First-principles data

ZrI3 (space group Pmmn) | r²SCAN+rVV10 | volumetric mass density: 5.11 g/cm³ | E_coh per atom: 3.70 eV per atom [measured: ZrI3 (hexagonal, P63/mcm): density 5.18 g/cm³]
tetragonal Al2NiCo (space group P4/mmm, no. 123) | DFT-PBE | unit-cell edge length a: 2.889 Å | lattice constant c: 5.701 Å
Au2S (space group Pn-3m) | DFT-PBEsol | hole effective mass (harmonic mean over directions): 0.404 m0
orthorhombic CaTe2Br (space group Cmcm, no. 63) | DFT (LDA) | volumetric mass density: 5.60 g/cm³ | DOS at the Fermi level: 0.17 per eV per atom